## C15 TaV2
r²SCAN results
high-energy cut-off of the phonon spectrum: 45 meV

## PrPtSb [No. 186]
r²SCAN results
high-energy cut-off of the phonon spectrum: 25 meV

## Ge5Te6 [No. 166]
PBEsol + SOC results
high-energy cut-off of the phonon spectrum: 24 meV

## LaIrSi [P213]
r²SCAN results
high-energy cut-off of the phonon spectrum: 51 meV